r2SCAN+rVV10 predicts that monoclinic LaBaTe4 in C2/m, monoclinic has a N(EF) including spin-orbit coupling of 0.37 per eV per atom.
DFT (r2SCAN) predicts that V2IrC in R-3m has a N(EF) including spin-orbit coupling of 0.73 per eV per atom and a cohesive energy including spin-orbit coupling of 6.42 eV atom⁻¹.
DFT (r2SCAN) predicts that cubic CdHg2Am in Fm-3m, cubic has a N(EF) including spin-orbit coupling of 0.62 per eV per atom.
DFT (r2SCAN) predicts that Hf3NbRu4 in Pmmm has a N(EF) including spin-orbit coupling of 0.46 per eV per atom and a cohesive energy including spin-orbit coupling of 6.81 eV atom⁻¹.
DFT (r2SCAN) gives tetragonal Sn2La5Sb in I4/mcm, tetragonal a N(EF) including spin-orbit coupling of 0.69 per eV per atom.
DFT (r2SCAN) predicts that Pd12Au6Al in R-3 has a N(EF) including spin-orbit coupling of 0.79 per eV per atom.
DFT (r2SCAN) predicts that tetragonal PdIrP in P4/nmm, tetragonal has a N(EF) including spin-orbit coupling of 0.17 per eV per atom.
DFT (r2SCAN) gives FeIr5In4 in P4/mmm a N(EF) including spin-orbit coupling of 0.36 per eV per atom.
DFT (r2SCAN) gives RhPt2Cu in R-3m a N(EF) including spin-orbit coupling of 1.06 per eV per atom and a cohesive energy including spin-orbit coupling of 4.93 eV atom⁻¹.
DFT (r2SCAN) gives monoclinic Sn2Cu2La in P21/m, monoclinic a N(EF) including spin-orbit coupling of 0.36 per eV per atom.
DFT (r2SCAN) predicts that tetragonal IrRu5W2 in I4/mmm, tetragonal has a N(EF) including spin-orbit coupling of 0.72 per eV per atom and a cohesive energy including spin-orbit coupling of 6.60 eV atom⁻¹.
DFT (r2SCAN) predicts that Hf2NbC3 in P-3m1 has a N(EF) including spin-orbit coupling of 0.25 per eV per atom and a cohesive energy including spin-orbit coupling of 7.83 eV atom⁻¹.
DFT (r2SCAN) gives GdAuPb in F-43m a N(EF) including spin-orbit coupling of 0.06 per eV per atom.
DFT (r2SCAN) gives rhombohedral AgPt2Y4 in R-3m, rhombohedral a N(EF) including spin-orbit coupling of 0.63 per eV per atom.
DFT (r2SCAN) gives hexagonal Sn2Al3AuLa3 in P-62m, hexagonal a N(EF) including spin-orbit coupling of 0.48 per eV per atom.
DFT (r2SCAN) gives tetragonal BiNi2Sc2 in P4/mbm, tetragonal a N(EF) including spin-orbit coupling of 0.66 per eV per atom.
DFT (r2SCAN) predicts that tetragonal Al2Ir2Co2MnHf in P-4m2, tetragonal has a N(EF) including spin-orbit coupling of 0.18 per eV per atom and a cohesive energy including spin-orbit coupling of 5.55 eV atom⁻¹.
DFT (r2SCAN) gives monoclinic niobium tin carbide in C2/m, monoclinic a N(EF) including spin-orbit coupling of 0.48 per eV per atom.
DFT (r2SCAN) gives trigonal Al2ZnAu2Ca in P-3m1, trigonal a N(EF) including spin-orbit coupling of 0.28 per eV per atom.
DFT (r2SCAN) gives rhombohedral hafnium indium carbide in R-3m, rhombohedral a N(EF) including spin-orbit coupling of 0.23 per eV per atom.
r2SCAN+rVV10 gives orthorhombic Cu2SiTe3 in Imm2, orthorhombic a N(EF) including spin-orbit coupling of 0.12 per eV per atom.
DFT (r2SCAN) gives rhombohedral PtRu in R-3m, rhombohedral a N(EF) including spin-orbit coupling of 0.89 per eV per atom and a cohesive energy including spin-orbit coupling of 5.63 eV atom⁻¹.
DFT (r2SCAN) predicts that Au2Al in Pnma has a N(EF) including spin-orbit coupling of 0.21 per eV per atom.
r2SCAN+rVV10 gives orthorhombic Bi2InCa3N in Immm, orthorhombic a N(EF) including spin-orbit coupling of 0.11 per eV per atom.